DFT results

[r²SCAN+rVV10] Cs3Ag2PdCl9 (space group P-3m1): imaginary part of the interband dielectric function at 0.5 eV = 20, imaginary part of the interband dielectric function at 0.75 eV = 25, imaginary part of the interband dielectric function at 1 eV = 16, imaginary part of the interband dielectric function at 1.25 eV = 6.8, imaginary part of the interband dielectric function at 1.5 eV = 5.2, imaginary part of the interband dielectric function at 2 eV = 3.0
[r²SCAN] RuIr2Zn (space group P4/mmm): imaginary part of the interband dielectric function at 0.5 eV = 89, imaginary part of the interband dielectric function at 0.75 eV = 71, imaginary part of the interband dielectric function at 1 eV = 76, imaginary part of the interband dielectric function at 1.25 eV = 64, imaginary part of the interband dielectric function at 1.5 eV = 41, imaginary part of the interband dielectric function at 2 eV = 28
[r²SCAN+rVV10] Rb2Po5 (space group C2/m): imaginary part of the interband dielectric function at 3 eV = 8.8, imaginary part of the interband dielectric function at 5 eV = 4.1
[r²SCAN] Fe2Ni9Rh (space group P4/mmm): imaginary part of the interband dielectric function at 3 eV = 14, imaginary part of the interband dielectric function at 5 eV = 4.7
[r²SCAN] Lu4CoB13 (space group P4/mnc): imaginary part of the interband dielectric function at 0.5 eV = 54, imaginary part of the interband dielectric function at 0.75 eV = 38, imaginary part of the interband dielectric function at 1 eV = 30, imaginary part of the interband dielectric function at 1.25 eV = 31, imaginary part of the interband dielectric function at 1.5 eV = 19, imaginary part of the interband dielectric function at 2 eV = 13
[r²SCAN] TiPd14Cu (space group P4/mmm): imaginary part of the interband dielectric function at 0.5 eV = 105, imaginary part of the interband dielectric function at 0.75 eV = 81, imaginary part of the interband dielectric function at 1 eV = 59, imaginary part of the interband dielectric function at 1.25 eV = 48, imaginary part of the interband dielectric function at 1.5 eV = 36, imaginary part of the interband dielectric function at 2 eV = 23
[r²SCAN] Eu2Rh5B4 (space group Fmmm): imaginary part of the interband dielectric function at 0.5 eV = 39, imaginary part of the interband dielectric function at 0.75 eV = 30, imaginary part of the interband dielectric function at 1 eV = 26, imaginary part of the interband dielectric function at 1.25 eV = 26, imaginary part of the interband dielectric function at 1.5 eV = 28, imaginary part of the interband dielectric function at 2 eV = 20
[r²SCAN] Tb3Cu4Si4 (space group Immm): imaginary part of the interband dielectric function at 3 eV = 17, imaginary part of the interband dielectric function at 5 eV = 10
[r²SCAN] Ca2MgAu4Sn3 (space group P-4m2): imaginary part of the interband dielectric function at 3 eV = 11, imaginary part of the interband dielectric function at 5 eV = 5.7
[r²SCAN] Y2NiRuAl (space group Imm2): imaginary part of the interband dielectric function at 3 eV = 16, imaginary part of the interband dielectric function at 5 eV = 6.1
[r²SCAN] HfTiTa14 (space group Cmmm): imaginary part of the interband dielectric function at 3 eV = 13, imaginary part of the interband dielectric function at 5 eV = 15
[r²SCAN] Ca2RhGe2 (space group P4/mbm): imaginary part of the interband dielectric function at 0.5 eV = 12, imaginary part of the interband dielectric function at 0.75 eV = 17, imaginary part of the interband dielectric function at 1 eV = 20, imaginary part of the interband dielectric function at 1.25 eV = 16, imaginary part of the interband dielectric function at 1.5 eV = 15, imaginary part of the interband dielectric function at 2 eV = 20
[r²SCAN] BaAu10In (space group Pmmm): imaginary part of the interband dielectric function at 3 eV = 9.6, imaginary part of the interband dielectric function at 5 eV = 5.0
[r²SCAN+rVV10] SnBi3 (space group R-3m): imaginary part of the interband dielectric function at 0.5 eV = 103, imaginary part of the interband dielectric function at 0.75 eV = 83, imaginary part of the interband dielectric function at 1 eV = 64, imaginary part of the interband dielectric function at 1.25 eV = 61, imaginary part of the interband dielectric function at 1.5 eV = 62, imaginary part of the interband dielectric function at 2 eV = 30
[r²SCAN] Zr4RhAl (space group I422): imaginary part of the interband dielectric function at 0.5 eV = 118, imaginary part of the interband dielectric function at 0.75 eV = 87, imaginary part of the interband dielectric function at 1 eV = 54, imaginary part of the interband dielectric function at 1.25 eV = 41, imaginary part of the interband dielectric function at 1.5 eV = 27, imaginary part of the interband dielectric function at 2 eV = 17
[r²SCAN] Dy4CrGa12 (space group Im-3m): imaginary part of the interband dielectric function at 0.5 eV = 113, imaginary part of the interband dielectric function at 0.75 eV = 68, imaginary part of the interband dielectric function at 1 eV = 46, imaginary part of the interband dielectric function at 1.25 eV = 40, imaginary part of the interband dielectric function at 1.5 eV = 36, imaginary part of the interband dielectric function at 2 eV = 25